Simulation summary

formula	theory	remark	clamped-ion inverse interface capacitance [m²/F]	ΔEOT in the optical (ion-clamped) limit [Å]
tetragonal Zr3GeO8(103)/hexagonal Co(10-11)	r²SCAN+rVV10	an idealized interface; this method failed its lab check	-0.3	-0.1
amorphous SiO2 on 3C-SiC(001), slab 3 of 3	r²SCAN+rVV10	an idealized interface; not checked against measurements	10.1	3.5
fluorite CaF2(110)/fcc Pt(110)	r²SCAN+rVV10	an idealized interface; this method failed its lab check	0.9	0.3
TiO2(101) (P4_2/mnm)/hexagonal Ru(0001)	r²SCAN+rVV10	carriers leaked into the film; an idealized interface; this method failed its lab check	-2.3	-0.8